First-principles data

Formula	Symmetry	System	Theory	Result
VMnAl	P4/nmm, no. 129	-	r²SCAN	cohesive energy Ec 4.05 eV/atom; D(EF) 0.60 per eV per atom; bare Sommerfeld coefficient 4.23 mJ/(mol K²); mass density 5.28 g/cm3
ScTiP₂	R3̄m, no. 166	-	r²SCAN	distance to the convex hull 52 meV atom⁻¹; cohesive energy Ec 5.32 eV/atom; D(EF) 0.54 per eV per atom; bare Sommerfeld coefficient 5.08 mJ/(mol K²); mass density 3.79 g/cm3
Co₂Se₃	P3̄1c, no. 163	-	r²SCAN	distance to the convex hull 15 meV atom⁻¹; cohesive energy Ec 3.73 eV/atom; D(EF) 0.28 per eV per atom; bare Sommerfeld coefficient 3.35 mJ/(mol K²); mass density 6.81 g/cm3
YFeSi	P4/nmm	(100) surface, 10.0 Å film	PBEsol+DMFT	electronic specific heat coefficient 21.645 mJ/(mol K²)